With HSE06 with r²SCAN's spin-orbit shift, we obtain for the 2D heterostructure WSSe/MoS₂ a computed band gap of MoS₂ of 2.07 eV and a computed band gap of WSSe of 1.90 eV.